- Se₂Br [C2/m]: PBEsol+D3 (remark: doubtful: it includes the strain energy of another functional's geometry) E_form -0.17 eV/atom
- Mg₃In₄Bi [C2/m]: r2SCAN E_form -0.07 eV/atom
- NbMoSi [P-62m]: PBEsol E_form -0.60 eV/atom
- VRu₂Zn [Fm3̄m]: r2SCAN E_form -0.29 eV/atom
- Sc₂Pd₃ [Cmcm]: r2SCAN E_form -0.89 eV/atom
- Mg₂Pd₃Au [Cmmm]: r2SCAN E_form -0.61 eV/atom
- La₃Ni₂O₇ [I4/mmm]: r2SCAN+U E_form -2.80 eV/atom
- Al₃Te₄ [R3̄m]: r2SCAN+rVV10 E_form -0.41 eV/atom
- Pt₂AuIn₂ [P4/mbm]: r2SCAN E_form -0.43 eV/atom
- Ba₂InSn₃ [Cm]: PBEsol E_form -0.60 eV/atom
- Mg₃Au₅ [Cmmm]: r2SCAN E_form -0.50 eV/atom
- Bi6Sb4Se15 [P-3], no spin: r2SCAN+rVV10 E_form -0.32 eV/atom